{"formula": "tetragonal MnFeAs", "sg": "P4/nmm", "case": "(001) surface, slab: large", "xc": "BEEF-vdW, on RPBE's structures", "BEEF-vdW-computed energy of adsorption for CO [eV]": -0.93}